First-principles data

formula & space group & system & theory & result \\
\hline
Sr₂Co₀.₇₅Ca₀.₂₅WO₆ & P1̄, No. 2 & random solid solution & r²SCAN+U & ΔE_f -2.73 eV/atom \\
ordered Mg₀.₂₅Zn₀.₇₅Pt & I4/mmm, No. 139 & - & r²SCAN & elastic constant C11 259 GPa; elastic constant C12 141 GPa; elastic constant C13 151 GPa; elastic constant C33 216 GPa; elastic constant C44 86.7 GPa; elastic constant C66 110 GPa \\